Q: What does PET-OMat-S (machine-learned potential) give for Cr3Rb3STe5 (Cm)?
A: The B_0 is 34 GPa.

Task: estimate the r²SCAN result for CuIrMg2O6 (P1).
Answer: electron mass 8° off the [101] direction 2.7 m_e, electron mass 21° off the [01−1] direction 3.4 m_e and electron mass 20° off the [1−10] direction 5.5 m_e

Task: estimate the HSE result for C26H32N4NiO4P2S4 (P-1).
Answer: theoretical band gap E_g 3.70 eV

Task: estimate the r²SCAN result for CuGaSTe (I212121) (at 300 K).
Answer: a-axis lattice thermal conductivity 5.5 W m⁻¹ K⁻¹, phonon thermal conductivity along b 5.7 W m⁻¹ K⁻¹ and LTC along the c-axis 5.3 W m⁻¹ K⁻¹

Q: What does r2SCAN+rVV10 give for Ti0.74Ba0.26O1.74 glass (remark: a learned potential made the glass; this method failed its lab check; its conductivities tend to be low)?
A: The diffuson thermal conductivity (Allen-Feldman) at 300 K is 0.803 W m⁻¹ K⁻¹ and the thermal diffusivity (300 K) is 0.350 mm²/s.

Q: What does HSE give for Br6HfPu (C2/m)?
A: The theoretical smallest direct band-gap energy E_g,dir is 0.32 eV.

Task: estimate the r²SCAN result for AgInS4Zn2 (I-42m).
Answer: In 5p orbital occupancy per atom 1.6, S 3p orbital occupancy per atom 5.0 and VBM-referenced center of mass of the occupied S 3p partial DOS -2.85 eV

Q: What does DD-RSH-CAM give for a V_La center in La3NOS2 (C2/m) (site 4i at 0.2 0 0.67)?
A: The (2-/3-) defect level above the top of the valence band is 1.94 eV and the (2-/3-) defect level below the bottom of the conduction band is 1.48 eV.